DFT results

MoTi (Pm3̄m) was studied in HSE06 hybrid DFT, where its cell volume V (Z = 1) equals 31.02 Å³.
Be₂Se₄TeZn₃ (R3m) was studied in r2SCAN meta-GGA, where its cell volume V (hexagonal axes, 30 atoms) equals 648.9 Å³.